Calculated properties

compound, symmetry, case, method, remark, magnetization M [μ_B/atom]
NbCo2, No. 194, -1.5% [0001] uniaxial strain, PBEsol+SOC, -, 0.3
NiHg4As4P6, No. 216, -, r2SCAN+rVV10, -, 0.0
Fe2CoNi2Ir7, No. 35, -, HSE06, -, 1.1
VFe2B4, Immm, -, BEEF-vdW, -, 0.3
Rb3PaU2As6, No. 12, -, r2SCAN+rVV10, -, 0.0
Fr3KPt2BiSb3, No. 6, -, r2SCAN+rVV10, -, 0.0
VWTe4, No. 8, -, r2SCAN+rVV10, -, 0.0
CaTi2Te5, No. 63, -, r2SCAN, -, 0.0
Ca2PtSi2, Immm, -, r2SCAN, -, 0.0
BiSeBr (bismuth selenobromide), No. 62, -, r2SCAN+D4, -, 0.0
CuAuCdO, No. 51, -, r2SCAN, -, 0.0
2H-molybdenum ditelluride, No. 194, -, r2SCAN, -, 0.0
SrCoN3, C2/m, -, r2SCAN, -, 0.0
Ba2Ti3Ru4O18, No. 14, -, r2SCAN, -, 0.0
Ba2TiSi2O8, No. 100, -, HSE06, -, 0.0
SrMo2O7, P4/mbm, -, r2SCAN, -, 0.0
Gd3ReO8, P21/c, -, r2SCAN, -, 0.0
Li2Ce2As2O, No. 139, -, r2SCAN, -, 0.3
VNi8, No. 139, -, r2SCAN, -, 0.3
Hf3Ti4, No. 176, -, r2SCAN, -, 0.0
RbTl3Cr2Cl9, P-3m1, -, r2SCAN+U+rVV10, -, 0.5
NaNb3O6, No. 71, -, r2SCAN+rVV10, -, 0.0
CrTe5, No. 10, -, r2SCAN, the magnetic order is undecided, 0.0
RaVOF4, No. 43, -, r2SCAN+U, -, 0.1
Mn3CoPd2, No. 123, -, r2SCAN, -, 2.3
Ba2CrMn2P2O2, P4/mmm, -, r2SCAN, -, 0.0
SrScPt, P4/nmm, -, r2SCAN, -, 0.0
In2Cr3O8, No. 12, -, r2SCAN+U, -, 0.0
In2RuO6, No. 166, -, r2SCAN, the magnetic order is undecided, 0.2
Sc5Ni2Sb, No. 140, -, r2SCAN, the magnetic order is undecided, 0.0
VMoS2Se2, R3m, -2.4% biaxial strain in the (0001) plane, BEEF-vdW, -, 0.1
Cs4PtP2, No. 166, -, r2SCAN+rVV10, -, 0.0